LuTaO4 [P-4m2]
functional: GGA-PBEsol
cell volume (Z = 1): 65.04 Å³
volume per atom: 10.84 Å³